Computed values

[r²SCAN+rVV10 shifted to the HSE06 gap] Ba2N2S (C2/c, no. 15): refractive index at 589 nm (at 6° from b) = 3.91, refractive index at 589 nm (nearly perpendicular to the ab plane) = 2.68, refractive index at 589 nm (at 5° from a) = 2.69
[r2SCAN] RbCsSb2O4 (C2, no. 5): nearest neighbours (Sb–O) = 1.97 Å, nearest neighbours (Rb–O) = 2.89 Å, nearest neighbours (Cs–O) = 2.94 Å
[r2SCAN] KPtIO6 (P312), at 300 K: median free path (heat carriers) = 31 nm, median speed (heat carriers) = 2.8 km/s, median lifetime (heat carriers) = 14 ps
[r²SCAN + SOC] Ca2TeO5 (C2/c, no. 15), mobile electrons: Seebeck coefficient at 900 K (doping 1e+18 per cm³) = -567 μV/K, Seebeck coefficient at 900 K (doping 1e+19 per cm³) = -370 μV/K, Seebeck coefficient at 900 K (doping 1e+20 per cm³) = -185 μV/K, Seebeck coefficient at 900 K (doping 1e+21 per cm³) = -58 μV/K
[evGW0@r²SCAN] C18H14O2Se2 (P-1): theoretical band gap = 2.1 eV
[r²SCANh] AlHg17Mg18S36 (C2, no. 5): density = 4.82 g/cm³, energy above competing phases = 49 meV/atom
[r2SCAN] Al2Zn2Mg7 (C2/m, no. 12): interband ε2 (0.5 eV) = 152, interband ε2 (0.75 eV) = 120, interband ε2 (1 eV) = 89, interband ε2 (1.25 eV) = 62, interband ε2 (1.5 eV) = 38, interband ε2 (2 eV) = 17
[HSE06+D3(BJ)] C14H12N2O4 (P-1, no. 2) (remark: doubtful): hole mass (harmonic mean over directions) = 3.520 m_e